First-principles data

HSE12 predicts that ZrCo₂Sb (P6₃/mmc) has a unit cell volume (Z = 2) of 120.8 Å³.
MACE-MPA-0 (machine-learned potential) gives B1 yttrium bismuthide a unit cell volume of 256.0 Å³ and a number of formula units Z of 4.
r²SCAN predicts that Y₃ThFe₆Rh₂Ge₈ (Cm) has a unit cell volume (Z = 2) of 688.4 Å³.
PET-MAD-S 1.6 (machine-learned potential) predicts that ordered Mo₀.₅W₀.₅Ti₂Al₃ (Cm) (remark: doubtful: it relaxed to a cell whose proportions differ from the given one's by over 8%) has a unit cell volume (24 atoms) of 377.2 Å³ and a volume per atom of 15.72 Å³.
r²SCAN gives Li₁₃In₃ (Fd-3m) a unit cell volume (128 atoms) of 2344 Å³.
r²SCAN gives HoPtSn (P-62m) a unit cell volume (Z = 3) of 192.2 Å³.
r²SCAN+rVV10 predicts that Ge₂Te (R-3m) has a unit cell volume (hexagonal axes) of 931.7 Å³, a number of formula units Z of 12 and a volume per atom of 25.88 Å³.
PBE+D3(BJ) predicts that FeNbS4 (P-6m2) has a unit cell volume (Z = 1) of 102.9 Å³.